Computed values

* cubic Y3Ru4Ga4 [I-43m, no. 217]: DFT (r2SCAN) formation enthalpy -0.49 eV/atom
* GeSbSe3 [R-3]: r²SCAN+D3(BJ) ρ 5.345 g/cm3, mean NN distance 2.478 Å, lattice constant a 6.771 Å, lattice constant c 20.25 Å, average distance from Sb to its 6 nearest neighbors 2.915 Å